Simulation summary

| compound | functional | remark | rigid work of separation [J m⁻²] | interfacial spacing [Å] | work function Φ of the contact [eV] | vacuum level change (sheet-covered minus bare surface) [eV] |
|---|---|---|---|---|---|---|
| HfS₂ monolayer contacted by RuAl(110) | r2SCAN+rVV10 | the sheet didn't stay whole | 1.87 | 2.10 | 4.82 | 0.236 |